Computed values

crystal & symmetry & functional & remark & result \\
\hline
Pm-3m FeNi3(111) on R-3c Cr2O3(0001) & - & r2SCAN+rVV10 & this method failed a lab check: work of separation & work of interfacial separation 1.63 J/m² \\
NbIrMoS₇(100) surface & C2/m & r2SCAN+D4 & - & E_vac − E_F 5.91 eV \\